PdIrO4 in P2/m, (10-2) surface
functional: DFT (r2SCAN)
surface energy per unit area: 1.33 J/m²

Ta2TiNi in P4mm, in the unit cell of Zr2TiNi
functional: DFT (PBEsol)
basal-plane resistivity scaling figure of merit (ρ_0λ): 10.46 10⁻¹⁶ Ω m²
ρ_0 × λ (∥ c): 20.06 10⁻¹⁶ Ω m²

K3Mo2O7Br in P63/mmc
functional: DFT (r2SCAN)
hole eff. mass (ab plane): 17 m₀

LiIrSe2 in R-3m, +3% biaxial strain parallel to (11-20)
functional: DFT (r2SCAN)
c-axis lattice parameter: 18.75 Å
calculated density: 7.625 g cm⁻³
average nearest-neighbour interatomic distance: 2.601 Å
min. Li–1NN distance: 2.840 Å
longest Li bond length in the first coordination shell: 2.933 Å
strain along the (11-20) plane normal: -1.673 %

Sc2Ni21B6 in Fm-3m
functional: DFT (r2SCAN)
MFA critical temperature T_c: 38 K
Curie–Weiss temperature: 38 K

hexagonal MnPtGa in P6_3/mmc
functional: DFT (r2SCAN)
median-to-maximum ratio of the plasma frequencies along the three principal axes: 0.94
solar absorptance α_s (flat surface): 37 %
visible light transmittance of a film 10 nm thick: 30 %
plasmonic FOM (−Re ε/Im ε) at 633 nm: 0.16
reflectance (633 nm): 51 %
reflectance contrast between polarisations at 633 nm: 10 points

CuMn4AlSe8 in F-43m, at T = 300 K
functional: DFT (r2SCAN)
ω at 50% κ_ph accumulation (100 nm grains): 51 cm^-1
ω at 90% κ_ph accumulation (100 nm grains): 110 cm^-1

Cs6NiSi2S8 in P-1
functional: r2SCAN+rVV10 shifted to the HSE06 gap
index of refraction at 589 nm along a principal axis tilted 28° from a: 1.87
index of refraction at 589 nm for light polarized 45° from the c-axis: 1.89
refractive index at 589 nm in another direction 45° from the c axis: 1.99

TmBi2O4Br in P4/mmm
functional: hybrid DFT (HSE06)
remark: 4f levels left out
calculated VBM–CBM gap: 2.37 eV

BaMo2O2(P2O7)2 in P2_1/c, (001)-oriented surface, terminated by O (out of MoO2) over half a plane of O, half a plane of O2P2, half a plane of O, MoO (out of MoO2) and OP, from the bulk band edges
functional: hybrid DFT (HSE06)
valence band maximum below the vacuum level: 8.11 eV

NiCu3 in P4/mmm
functional: DFT (r2SCAN)
bandwidth of hyperbolic dispersion: 0.00 eV
mean ε2 over 800–2500 nm (interband only, no Drude term): 32

Ga4As3Bi in P-43m, strained +3% in shear between [001] and [110]
functional: DFT (PBEsol)
remark: doubtful: the k-mesh, or the interpolation on it, may be too coarse
energy difference ΔE with respect to the unstrained lattice: 2.635 meV/atom
tangential stress: 1.218 GPa

BaW2O6 in C2/m
functional: DFT (PBEsol)
Θ_D (elastic): 322.7 K

NiRh2Ir9 in P4/mmm
functional: DFT (r2SCAN)
ρλ along the worst axis: 7.17 ×10⁻¹⁶ Ω m²
transport spin polarization: -18 %

MgTi6Ru7 in R-3, (3-2-12)-oriented surface
functional: DFT (r2SCAN)
work function φ: 4.48 eV

TlSbTe2 in R-3m
functional: HSE06 with spin-orbit coupling
SOC-included electronic gap at the HSE06 level: 0.00 eV
signed inversion gap at the HSE06 level (positive if normal, negative if inverted): 0.01 eV

YWN3 in Cmcm
functional: DFT (r2SCAN)
C11: 332 GPa
C12: 125 GPa
C13: 104 GPa
C22: 221 GPa
C23: 60.8 GPa
C33: 313 GPa

TaMnPtRh in I-4m2
functional: PET-OMat-S (machine-learned potential)
VRH shear modulus G: 87.96 GPa
Young's modulus (Voigt–Reuss–Hill average): 225.7 GPa
maximum zone-centre phonon frequency ω_max of the modelled cell: 210.6 cm^-1
Poisson's ratio (Voigt–Reuss–Hill average): 0.283
longitudinal wave speed c_L in a polycrystal: 4.437 km/s
shear sound speed (polycrystalline): 2.441 km/s

Ca5P8 in C2/m, (131)-oriented surface, terminated by P over P and Ca5P4, from the bulk band edges
functional: DFT (r2SCAN)
CBM depth below vacuum: 3.00 eV

Zr3AlB4 in Pmmm
functional: DFT (r2SCAN)
remark: metallic, and in good metals electrons carry most of the heat
K/μ: 1.21
speed of sound (longitudinal): 8.21 km/s
transverse speed of sound: 5.15 km/s
average speed of sound: 5.67 km/s
T_D: 730 K
minimum lattice thermal conductivity κ_min: 1.9 W m⁻¹ K⁻¹

hexagonal antiperovskite Ba3SbN, electrons in the conduction band
functional: HSE06 + spin-orbit coupling
maximum PF/τ at room temperature: 6.6 ×10¹⁰ W/(m K² s)
maximum PF/τ at 600 K: 25 ×10¹⁰ W/(m K² s)
maximum PF/τ at 900 K: 47 ×10¹⁰ W/(m K² s)

Cs2PaF7 in C2/c
functional: hybrid DFT (HSE06)
calculated minimum direct energy gap: 6.28 eV
calculated band gap including spin-orbit coupling: 6.01 eV
calculated lowest direct energy gap with spin–orbit effects: 6.01 eV

BiCdI in P2_1/m
functional: r2SCAN+rVV10
energy above hull (E_hull): 41 meV/atom
cohesive energy: 2.09 eV per atom
calculated density: 6.96 g cm⁻³
formation energy with SOC: -0.291 eV per atom

Hf5In3P in P6_3/mcm
functional: DFT (r2SCAN)
mean atoms-in-molecules (AIM) charge on Hf: 1.20 e
mean atoms-in-molecules (AIM) charge on In: -1.41 e
mean atoms-in-molecules (AIM) charge on P: -1.76 e

Nb5Si3 on GaN(0001)
functional: r2SCAN with HSE06 band edges
remark: this method failed its lab check
Schottky barrier Φ_n: 1.05 eV
Schottky barrier Φ_p: 2.10 eV

LaPd2Cu in R-3m
functional: DFT (r2SCAN)
La-5d N(E_F) per eV per La atom: 0.71
La-4f N(E_F) per eV per La atom: 0.046
Pd-4d N(E_F) per eV per Pd atom: 0.13
Cu-3d N(E_F) per eV per Cu atom: 0.15

MoCrRu4ZnAl in P4/mmm
functional: DFT (PBEsol)
enthalpy of formation: -0.16 eV per atom

In2GaAlP4 in I-42m
functional: PET-MAD-S 1.6 (machine-learned potential)
enthalpy of formation: -0.48 eV per atom

Hf2NbC3 in P-3m1, +1.6% uniaxial strain along [0001], other dimensions held
functional: DFT (r2SCAN)
lowest zone-centre optic mode frequency (negative when imaginary): 111.1 cm^-1

NaCa2Cl5 in Cmcm
functional: r2SCAN+rVV10
a-axis electron effective mass: 0.46 m₀
electron m* (∥ b): 0.48 m₀
m_e* along c: 0.52 m₀

HgCd4S5 in R3m, mobile holes (h⁺)
functional: HSE06 + spin-orbit coupling
S (300 K, doping 1e+18 cm⁻³): 555 μV/K
S (300 K, doping 1e+19 cm⁻³): 356 μV/K
S (300 K, doping 1e+20 cm⁻³): 158 μV/K
S (300 K, doping 1e+21 cm⁻³): 39 μV/K

TiVMo in Imma
functional: DFT (r2SCAN)
C11: 301 GPa
C12: 137 GPa
C13: 150 GPa
C22: 233 GPa
C23: 151 GPa
C33: 248 GPa